Calculations on the (010) surface of CuCdGaS3 (Cc) with r2SCAN+rVV10 yield a specific surface energy of 0.66 J m-2.